crystal, theory, remark, electron Schottky barrier [eV], hole Schottky barrier [eV]
"Y4C5(010) contact to BaO(100), coincidence cell 2", r2SCAN+rVV10 with HSE06 band edges, this method failed a lab check: a barrier's change between two metals on one substrate, 0.592, 2.63
YSn3/BAs(001) stack, r2SCAN with HSE06 band edges, this method failed its lab check, 0.88, 0.88